We ran PBEsol+DMFT on FeCo4Pd in #156 and found that its electronic heat capacity coefficient γ is 94.62 mJ/(mol K²). When Fe3As2 in #164 is calculated with PBEsol+DMFT, the electronic heat capacity coefficient γ is 30.890 mJ/(mol K²). When FeTi2Si2 in #71 is calculated with PBEsol+DMFT, the electronic heat capacity coefficient γ is 10.650 mJ/(mol K²). When SrPbCu2O2S2 in #156 is calculated with PBEsol+DMFT, the electronic heat capacity coefficient γ is 12.912 mJ/(mol K²).